Computed values

MoCaO3 in Pnma, neutral Ca monovacancy (V(Ca)), in the calcium-rich limit
functional: r2SCAN+U
change of net moment: 2 μB

Zn6O(BO3)3(OH) in R3c
functional: DFT-r2SCAN
electron density of states mass: 0.45 m_e
effective density of conduction states at 300 K: 7.5e+18 per cm³
distance to the next conduction band: 2.00 eV
hole mass: 3.2 m_e
hole density of states mass: 8.6 m_e
effective density of valence states at 300 K: 6.3e+20 per cm³

Sr4As2O in I4/mmm, N dopant on an O site (N(O))
functional: r2SCAN+rVV10 with HSE06 band edges
remark: further charges may be stable
emission width at 300 K (electron capture at charge 0): 0.31 eV

ThH2S3O12 in P-1
functional: DFT-r2SCAN
shear modulus: 23.5 GPa
Young's modulus: 60.0 GPa
Poisson ratio: 0.28
density: 3.82 g/cm³
hydrostatic bulk modulus: 40.4 GPa
universal anisotropy index: 1.2